DFT results

DFT (PBEsol) gives Co4GeIr4Si3 (space group Pm) a unit-cell volume of 145.6 Å³ and a number of formula units Z of 1. DFT (PBEsol) predicts that AlInPSb (space group P2_1/m) has a cell volume (8 atoms) of 177.0 Å³. DFT-LDA gives Ag6CdIn (space group P4/mmm) a cell volume (8 atoms) of 135.3 Å³. DFT (PBEsol) gives BiCdHSr (space group R-3m) a volume of the conventional unit cell (hexagonal axes, 24 atoms) of 607.4 Å³. PBE+D3 predicts that BiTl (space group P4/mmm) has a volume of the conventional unit cell (Z = 1) of 62.32 Å³. rev-vdW-DF2 gives Br2Cl2Cs2Pt (space group Pmm2) a volume of the conventional unit cell (Z = 1) of 273.0 Å³. DFT (r2SCAN) gives CsCl-type MgRh (space group Pm-3m) a cell volume V (Z = 1) of 29.50 Å³. r²SCAN+rVV10 gives B2Be2HLuO7 (space group C2) a volume of the conventional unit cell of 252.5 Å³, a number of formula units Z of 2 and a volume per atom of 9.710 Å³. DFT (r2SCAN) predicts that Os2PtBe (space group P4mm) has a unit-cell volume of 101.9 Å³ and a number of formula units Z of 2. MS0 predicts that CuPd2Zr (space group I4/mmm) has a cell volume V (Z = 2) of 122.2 Å³. DFT (r2SCAN) predicts that Sc2Si2W (space group P4/mbm) has a unit cell volume of 170.5 Å³, a number of atoms in the cell of 10 and a volume per atom of 17.05 Å³. DFT (r2SCAN) gives Fe8Mo3Sc (space group P3m1) a cell volume V (Z = 1) of 160.2 Å³. r²SCAN+rVV10 predicts that BiRhRuO6 (space group Cc) has a volume of the unit cell of 414.4 Å³ and a number of atoms in the cell of 36. PET-OMAD-S (machine-learned potential) predicts that Pd3Li (space group Pm-3m) has a unit-cell volume (4 atoms) of 55.47 Å³. DFT (PBE) gives Cd2S5Zn3 (space group R3m) a unit cell volume (hexagonal axes, 30 atoms) of 673.7 Å³ and a volume per atom of 22.46 Å³. r²SCAN+U gives Lu2CoGaO6 (space group P21/c) a unit cell volume (Z = 2) of 206.2 Å³. DFT (PBEsol) predicts that Pd20AgAu3 (space group I4/mmm) has a unit-cell volume (48 atoms) of 716.6 Å³ and a volume per atom of 14.93 Å³. r²SCAN+rVV10 predicts that Cl4F6O2 (space group P-1) has a unit cell volume of 198.8 Å³ and a number of formula units Z of 1. DFT (PBEsol) gives MoPtCu (space group P-6m2) a cell volume V of 41.55 Å³ and a number of formula units Z of 1. PET-OMAD-S (machine-learned potential) gives Ba2CuSi (space group R3m) a conventional cell volume (hexagonal axes, Z = 3) of 426.2 Å³. hybrid DFT (HSE06) predicts that Cd2Ga2Sn3 (space group P-1) has a unit cell volume (7 atoms) of 172.3 Å³. r²SCAN+rVV10 predicts that Ca2SrZn3 (space group P4/mmm) has a unit cell volume of 153.0 Å³ and a number of atoms in the cell of 6. DFT (r2SCAN) gives Ti2TcNiCuGa (space group P3m1) a unit-cell volume (Z = 1) of 81.54 Å³. DFT (PBEsol) predicts that InRbSe2 (space group R-3m) has a unit-cell volume (hexagonal axes) of 339.3 Å³ and a number of atoms in the cell of 12.